Calculated properties

Sr₂Zn₄Sn₃Bi (space group P4̄m2); r²SCAN; real dielectric function ε_1(633 nm): 10; imaginary part of the relative permittivity at 633 nm: 29
Sr2Pd4Zn3Sn (space group P-4m2); r²SCAN; real dielectric function ε_1(633 nm): -9.9; imaginary part of the relative permittivity at 633 nm: 12
Zr₃ZnN (space group Cmcm); r²SCAN; real dielectric function ε_1(633 nm): -0.12; imaginary part of the relative permittivity at 633 nm: 21
Zr₆Sb₂As (space group Amm2); r²SCAN; real dielectric function ε_1(633 nm): -5.9; imaginary part of the relative permittivity at 633 nm: 26
CaCu₃Ga₅ (space group Cmcm); r²SCAN; real dielectric function ε_1(633 nm): -9.3; imaginary part of the relative permittivity at 633 nm: 30
MnNi₃ (space group Cmmm); r²SCAN; real dielectric function ε_1(633 nm): -4.9; imaginary part of the relative permittivity at 633 nm: 18
Ti₄NiZn (space group P4/mmm); r²SCAN; real dielectric function ε_1(633 nm): 0.90; imaginary part of the relative permittivity at 633 nm: 27
Ba3Pd8In (space group R3m); r²SCAN; real dielectric function ε_1(633 nm): -0.21; imaginary part of the relative permittivity at 633 nm: 23
Y3MgCuAu2In2 (space group Amm2); r²SCAN; real dielectric function ε_1(633 nm): -5.0; imaginary part of the relative permittivity at 633 nm: 18
CrCoNi₂ (space group I4̄m2); r²SCAN; real dielectric function ε_1(633 nm): -4.2; imaginary part of the relative permittivity at 633 nm: 34
Ti₃TaFe₂ (space group P4/mmm); r²SCAN; real dielectric function ε_1(633 nm): 2.9; imaginary part of the relative permittivity at 633 nm: 26
ScPd₉Al₂ (space group P4/mmm); r²SCAN; real dielectric function ε_1(633 nm): 3.0; imaginary part of the relative permittivity at 633 nm: 25
SrIrPdGa₂ (space group P4/nmm); r²SCAN; real dielectric function ε_1(633 nm): -6.8; imaginary part of the relative permittivity at 633 nm: 16
Mg₈Rh₂Ag (space group Cmmm); r²SCAN; real dielectric function ε_1(633 nm): -6.2; imaginary part of the relative permittivity at 633 nm: 15
TaMo₆ (space group C2/m); r²SCAN; real dielectric function ε_1(633 nm): -0.23; imaginary part of the relative permittivity at 633 nm: 29
LaCoC (space group P21/c); r²SCAN; real dielectric function ε_1(633 nm): 8.7; imaginary part of the relative permittivity at 633 nm: 24
Fe₂Co₃Zn (space group Cmmm); r²SCAN; real dielectric function ε_1(633 nm): -5.5; imaginary part of the relative permittivity at 633 nm: 23
Sc3Ru2Zn (space group P4/mmm); r²SCAN; real dielectric function ε_1(633 nm): 3.8; imaginary part of the relative permittivity at 633 nm: 14
ScHfAg₂Sn₂ (space group P3m1); r²SCAN; real dielectric function ε_1(633 nm): 5.5; imaginary part of the relative permittivity at 633 nm: 20
UTc₂Cu (space group P4/mmm); r²SCAN; real dielectric function ε_1(633 nm): -3.5; imaginary part of the relative permittivity at 633 nm: 35
LaHfAuAs3 (space group P21/m); r²SCAN; real dielectric function ε_1(633 nm): 13; imaginary part of the relative permittivity at 633 nm: 12
In₂SbAs (space group P4̄m2); r²SCAN+rVV10; real dielectric function ε_1(633 nm): 13; imaginary part of the relative permittivity at 633 nm: 11
CaLaAu₂ (space group Fm3̄m); r²SCAN; real dielectric function ε_1(633 nm): -9.2; imaginary part of the relative permittivity at 633 nm: 9.4
BaPt₂Al (space group R3̄m); r²SCAN; real dielectric function ε_1(633 nm): -4.8; imaginary part of the relative permittivity at 633 nm: 14
Ti₄ZnSiN₂ (space group P6̄m2); r²SCAN; real dielectric function ε_1(633 nm): -0.43; imaginary part of the relative permittivity at 633 nm: 17
ScPd5B (space group P4/mmm); r²SCAN; real dielectric function ε_1(633 nm): 9.9; imaginary part of the relative permittivity at 633 nm: 19
YbPdSn₂ (space group Cmcm); r²SCAN; real dielectric function ε_1(633 nm): 0.09; imaginary part of the relative permittivity at 633 nm: 18
LaAuAs (space group P3m1); r²SCAN; real dielectric function ε_1(633 nm): 11; imaginary part of the relative permittivity at 633 nm: 20
IrAuZn2 (space group Cmmm); r²SCAN; real dielectric function ε_1(633 nm): -3.0; imaginary part of the relative permittivity at 633 nm: 17
ScZr₂Pd₂ (space group P4/mbm); r²SCAN; real dielectric function ε_1(633 nm): -6.5; imaginary part of the relative permittivity at 633 nm: 20
Sr₂NiPtN (space group P4/mmm); r²SCAN; real dielectric function ε_1(633 nm): 6.3; imaginary part of the relative permittivity at 633 nm: 11
La₂Au₃Zn₄Sn (space group P4̄m2); r²SCAN; real dielectric function ε_1(633 nm): -6.9; imaginary part of the relative permittivity at 633 nm: 17